Computed values

r2SCAN+rVV10 predicts that BiAgSr (Pnma) has an energy above the ground-state hull of 6 meV per atom, a cohesive energy Ec of 3.26 eV/atom, a DOS at EF of 0.009 per eV per atom, a γ_band of 0.06 mJ/(mol K²), a volumetric mass density of 7.81 g/cc and an energy of formation including the spin-orbit interaction of -0.687 eV/atom.
r2SCAN gives Bi2Pt2Pd3 (C2/m) an energy above the ground-state hull of 72 meV per atom, a cohesive energy Ec of 4.18 eV/atom, a DOS at EF of 0.59 per eV per atom, a γ_band of 9.66 mJ/(mol K²), a volumetric mass density of 14.09 g/cc and an energy of formation including the spin-orbit interaction of -0.068 eV/atom.
r2SCAN gives Ba2RhPtIn6 (Immm) an energy above the ground-state hull of 123 meV per atom, a cohesive energy Ec of 3.49 eV/atom, a DOS at EF of 0.34 per eV per atom, a γ_band of 8.1 mJ/(mol K²), a volumetric mass density of 7.42 g/cc and an energy of formation including the spin-orbit interaction of -0.525 eV/atom.
r2SCAN predicts that Ir3MgCa2 (P6_3/mmc) has an energy above the ground-state hull of 29 meV per atom, a cohesive energy Ec of 4.99 eV/atom, a DOS at EF of 0.90 per eV per atom, a γ_band of 12.78 mJ/(mol K²), a volumetric mass density of 10.19 g/cc and an energy of formation including the spin-orbit interaction of -0.463 eV/atom.
r2SCAN+rVV10 gives Sn2Cs3I9 (P-3m1) an energy above the ground-state hull of 4 meV per atom, a cohesive energy Ec of 2.67 eV/atom, a DOS at EF of 0.06 per eV per atom, a γ_band of 2.0 mJ/(mol K²), a volumetric mass density of 4.80 g/cc and an energy of formation including the spin-orbit interaction of -1.063 eV/atom.
r2SCAN gives GaZn2Ir4Mg (P4/mmm) an energy above the ground-state hull of 43 meV per atom, a cohesive energy Ec of 4.84 eV/atom, a DOS at EF of 0.38 per eV per atom, a γ_band of 7.12 mJ/(mol K²), a volumetric mass density of 14.91 g/cc and an energy of formation including the spin-orbit interaction of -0.316 eV/atom.
r2SCAN predicts that Ga2ZnNi2 (P-3m1) has an energy above the ground-state hull of 29 meV per atom, a cohesive energy Ec of 3.64 eV/atom, a DOS at EF of 0.36 per eV per atom, a γ_band of 4.30 mJ/(mol K²) and a volumetric mass density of 7.93 g/cc.
r2SCAN predicts that MgSc2 (P-3m1) has an energy above the ground-state hull of 36 meV per atom, a cohesive energy Ec of 3.25 eV/atom, a DOS at EF of 0.56 per eV per atom, a γ_band of 3.93 mJ/(mol K²) and a volumetric mass density of 2.59 g/cc.